We ran r2SCAN+rVV10 on orthorhombic GaRbSnTe$_{3}$ (Cmcm, no. 63) and found that its distance between the nearest gallium and tellurium atoms is 2.60 Å, its distance between the nearest tin and tellurium atoms is 3.09 Å and its distance between the nearest rubidium and tellurium atoms is 3.69 Å.